Simulation summary

formula	symmetry	method	result
Cu₂Pb₃Se₂Te₃	R3m	r2SCAN	volume of the conventional unit cell (hexagonal axes) 795.5 Å³; number of atoms in the cell 30; volume per atom 26.52 Å³
Ti₄Fe₃CoH	I4mm	r2SCAN	volume of the conventional unit cell 218.5 Å³; number of formula units Z 2
EuSnI₄	P2/m	r2SCAN	unit cell volume 270.0 Å³; number of atoms in the cell 6
InBNSb	R3m	PBEsol	conventional cell volume (hexagonal axes) 205.6 Å³; number of atoms in the cell 12
LiCuMgS₂	P-3m1	r²SCANh	unit-cell volume (Z = 2) 155.4 Å³
ordered Hf₂Sb₀.₂₅As₀.₇₅	Amm2	PET-MAD-S 1.6 (machine-learned potential)	unit cell volume 473.0 Å³; number of atoms in the cell 24
WC	P6₃mc	r2SCAN	conventional cell volume 101.6 Å³; number of formula units Z 4; volume per atom 12.70 Å³
Ca₇Sn₁₆WO₃₂	P1	r2SCAN	volume of the unit cell (56 atoms) 849.0 Å³
AgMg₂GaS₄	I-42m	r2SCAN	volume of the conventional unit cell 353.7 Å³; number of atoms in the cell 16
DyAuGe	P63mc	PBEsol	unit cell volume 122.3 Å³; number of atoms in the cell 6
anatase-type SnO₂	-	RPBE	unit-cell volume (12 atoms) 172.8 Å³
AgInGa₅	P4/mmm	r2SCAN	conventional cell volume (7 atoms) 138.4 Å³